DFT results

C4H12Cl4S2Sn [P21/c] by r²SCAN+rVV10 → distance to the next valence band 0.11 eV
trigonal SrGaNpO6 [P-31c] by r²SCAN → distance to the next valence band 0.03 eV
triclinic CsGaUO2(PO4)2 [P-1] by r²SCAN → distance to the next valence band 0.13 eV
Ba2BiAlTe5 [Cmc21] by r²SCAN+rVV10 → distance to the next valence band 0.00 eV
monoclinic Sr3CaSn4O12 [Pm] by r²SCAN → distance to the next valence band 0.01 eV
monoclinic BaZrSi2O7 [C2] by r²SCAN → distance to the next valence band 0.02 eV
orthorhombic Sr3AcSb2N [Immm] by r²SCAN+rVV10 → distance to the next valence band 0.33 eV
tetragonal PmZnSbO [P4/nmm] by r²SCAN → distance to the next valence band 0.00 eV
orthorhombic platinum disulphide (PtS2) [Pnma] by r²SCAN → distance to the next valence band 0.02 eV
tetragonal Ta2RuPdSn2 [I-42d] by r²SCAN → distance to the next valence band 0.00 eV
monoclinic NaH5P2O6 [Cc] by r²SCAN → distance to the next valence band 0.04 eV
orthorhombic SrCa3Se4 [Cmmm] by r²SCAN+rVV10 → distance to the next valence band 0.00 eV
Sb2(SO4)3 [R-3] by r²SCAN → distance to the next valence band 0.01 eV
monoclinic Zn3PI3 [Pm] by r²SCAN+rVV10 → distance to the next valence band 0.00 eV
hexagonal Rb4Na2BiSb [P-6m2] by r²SCAN+rVV10 → distance to the next valence band 0.00 eV
CsCdScSe3 [P21/m] by r²SCAN+rVV10 → distance to the next valence band 0.00 eV
rhombohedral Ba2AuAs [R3m] by r²SCAN+rVV10 → distance to the next valence band 0.00 eV
orthorhombic LiTl2AgSe2 [Ibam] by r²SCAN+rVV10 → distance to the next valence band 0.28 eV
tetragonal Ga3Sn5F19 [I4cm] by r²SCAN → distance to the next valence band 0.23 eV
cubic Ca6ZrSe8 [Fm-3m] by r²SCAN+rVV10 → distance to the next valence band 0.00 eV
monoclinic TlNdP2S7 [P21/c] by r²SCAN+rVV10 → distance to the next valence band 0.07 eV
monoclinic RaY2F8 [C2/m] by r²SCAN → distance to the next valence band 0.19 eV
monoclinic Cs4Ti3S14 [C2/c] by r²SCAN+rVV10 → distance to the next valence band 0.10 eV
CsGaHP3O10 [C2] by r²SCAN → distance to the next valence band 0.11 eV
triclinic C21H18O7 [P1] by r²SCAN+rVV10 → distance to the next valence band 0.38 eV
CrW3O12 [P1] by r²SCAN → distance to the next valence band 0.02 eV
orthorhombic Mg2ScO2(BO3) [Pbam] by r²SCAN → distance to the next valence band 0.00 eV
orthorhombic Ga2SnO4 [Ama2] by r²SCAN → distance to the next valence band 0.07 eV
monoclinic LiOH·H2O [C2/m] by r²SCAN+rVV10 → distance to the next valence band 0.12 eV
rhombohedral La3ScO6 [R-3] by r²SCAN → distance to the next valence band 0.00 eV
monoclinic CuCdAlS3 [Cm] by r²SCAN → distance to the next valence band 0.35 eV
trigonal KPbInCl6 [P-31c] by r²SCAN+rVV10 → distance to the next valence band 0.00 eV